DFT results

| compound | space group | functional | result | experiment |
|---|---|---|---|---|
| CsKAsP2 | Fmmm, #69 | r²SCAN+rVV10 | E_above_hull 6 meV/atom; cohesive energy 2.95 eV per atom; crystallographic density D_x 3.29 g/cm3 | - |
| quartz-type boron arsenate | - | r2SCAN | E_above_hull 30 meV/atom; cohesive energy 5.20 eV per atom; crystallographic density D_x 4.00 g/cm3 | density 4.004 g/cm³ (high-pressure trigonal, quartz type, calculated from X-ray cell) |
| LiAgGeF6 | P-31c, #163 | r2SCAN | E_above_hull 7 meV/atom; cohesive energy 4.02 eV per atom; crystallographic density D_x 4.29 g/cm3 | - |
| TlInCl2 | Amm2, #38 | r²SCAN+rVV10 | E_above_hull 27 meV/atom; cohesive energy 3.01 eV per atom; crystallographic density D_x 5.61 g/cm3; formation energy per atom including spin-orbit coupling -1.059 eV per atom | - |
| RbTl2TcBr8 | P2/m, #10 | r²SCAN+rVV10 | E_above_hull 103 meV/atom; cohesive energy 2.88 eV per atom; crystallographic density D_x 5.18 g/cm3; formation energy per atom including spin-orbit coupling -0.849 eV per atom | - |
| Li2AgPdF6 | P1, #1 | r2SCAN | E_above_hull 47 meV/atom; cohesive energy 3.62 eV per atom; crystallographic density D_x 4.64 g/cm3 | - |
| AuInS2 | Ibam, #72 | r²SCAN+rVV10 | E_above_hull 29 meV/atom; cohesive energy 3.63 eV per atom; crystallographic density D_x 6.56 g/cm3; formation energy per atom including spin-orbit coupling -0.467 eV per atom | - |
| LaTiO2N | I212121 | r2SCAN | E_above_hull 0.0 meV/atom; cohesive energy 6.81 eV per atom; crystallographic density D_x 6.29 g/cm3 | - |
| LiCuPu2O2Se2 | P-4m2, #115 | r2SCAN | E_above_hull 10 meV/atom; cohesive energy 5.05 eV per atom; crystallographic density D_x 8.96 g/cm3; formation energy per atom including spin-orbit coupling -2.201 eV per atom | - |
| vacancy-ordered double perovskite rubidium hafnium chloride | Fm-3m, #225 | r²SCAN+rVV10 | E_above_hull 0.0 meV/atom; cohesive energy 4.16 eV per atom; crystallographic density D_x 3.71 g/cm3; formation energy per atom including spin-orbit coupling -2.361 eV per atom | - |
| KIBr4 | I4/mcm | r²SCAN+rVV10 | E_above_hull 0.0 meV/atom; cohesive energy 2.10 eV per atom; crystallographic density D_x 3.76 g/cm3; formation energy per atom including spin-orbit coupling -0.719 eV per atom | - |
| CsGaHP3O10 | P2/c, #13 | r2SCAN | E_above_hull 0.0 meV/atom; cohesive energy 5.05 eV per atom; crystallographic density D_x 3.27 g/cm3 | CsGaHP3O10 (orthorhombic): density 3.302 g/cm³ (calculated from X-ray cell) |
| Pb2VF8 | C2/m, #12 | r²SCAN+U | E_above_hull 0.0 meV/atom; crystallographic density D_x 5.89 g/cm3; formation energy per atom including spin-orbit coupling -2.741 eV per atom | - |
| C16H16O4S | P-1 | r²SCAN+rVV10 | E_above_hull 193 meV/atom; cohesive energy 4.96 eV per atom; crystallographic density D_x 1.49 g/cm3 | - |
| CeInSe2 | R-3m, #166 | r²SCAN+rVV10 | E_above_hull 81 meV/atom; cohesive energy 4.56 eV per atom; crystallographic density D_x 5.61 g/cm3 | - |
| TlMnScSe3 | Cmcm | r²SCAN+rVV10 | E_above_hull 30 meV/atom; cohesive energy 4.27 eV per atom; crystallographic density D_x 6.05 g/cm3; formation energy per atom including spin-orbit coupling -1.224 eV per atom | - |
| K2Cr2US6 | C2/m, #12 | r2SCAN | E_above_hull 19 meV/atom; cohesive energy 4.33 eV per atom; crystallographic density D_x 3.86 g/cm3; formation energy per atom including spin-orbit coupling -1.437 eV per atom | - |
| sulfur (S) | Fddd, #70 | r²SCAN+rVV10 | E_above_hull 86 meV/atom; cohesive energy 2.99 eV per atom; crystallographic density D_x 1.64 g/cm3 | S (cycloheptasulfur (S7)): density 2.09 g/cm³ (single crystal, 193 K); S (orthorhombic, Fddd): cohesive energy 278 kJ/mol (atomisation enthalpy) |
| Na2Ni(PO4)F | P21/c | r²SCAN+U | E_above_hull 0.0 meV/atom; crystallographic density D_x 3.53 g/cm3 | - |
| Na3Ti2VO6 | P-1, #2 | r²SCAN+U | E_above_hull 0.0 meV/atom; crystallographic density D_x 4.01 g/cm3 | - |
| Cs2AgPdCl5 | P4/mmm, #123 | r²SCAN+rVV10 | E_above_hull 0.0 meV/atom; cohesive energy 3.24 eV per atom; crystallographic density D_x 4.18 g/cm3 | - |
| RbCaRuCl6 | P312, #149 | r²SCAN+rVV10 | E_above_hull 69 meV/atom; cohesive energy 3.74 eV per atom; crystallographic density D_x 2.69 g/cm3 | - |
| LaTaRh2Sb2 | Pmn2_1, #31 | r2SCAN | E_above_hull 54 meV/atom; cohesive energy 5.50 eV per atom; crystallographic density D_x 9.40 g/cm3; formation energy per atom including spin-orbit coupling -0.852 eV per atom | - |
| K3BiO3 | I-43m, #217 | r2SCAN | E_above_hull 0.0 meV/atom; cohesive energy 3.43 eV per atom; crystallographic density D_x 4.07 g/cm3; formation energy per atom including spin-orbit coupling -1.476 eV per atom | - |